{"formula": "NiPd2Fe", "sg": "P4/mmm", "case": "-1% biaxial strain in the (001) plane", "xc": "GGA-PBEsol", "strain normal to the (001) plane [%]": 1.210}